| Compound | Symmetry | Method | Result |
|---|---|---|---|
| NaLiBrCl | P63mc, #186 | r2SCAN+rVV10 | volume of the conventional unit cell 190.1 Å³; number of formula units Z 2 |
| CaPb3 | Pm-3m, #221 | PET-OMAD-S (machine-learned potential) | volume of the conventional unit cell 115.0 Å³; number of atoms in the cell 4 |
| BiTaSe4 | Cmmm, #65 | DFT (PBE) | volume of the conventional unit cell (12 atoms) 345.8 Å³ |
| Pd7Ga | Fm-3m, #225 | r2SCAN meta-GGA | volume of the conventional unit cell (Z = 4) 472.0 Å³ |